[PET-MAD-S 1.6 (machine-learned potential)] ordered Hg0.2Mg0.8S0.2Se0.8 (No. 160): unit cell volume (hexagonal axes, 30 atoms) = 788.7 Å³, volume per atom = 26.29 Å³
[r2SCAN+rVV10] PuI2F4 (No. 2): unit cell volume (7 atoms) = 157.1 Å³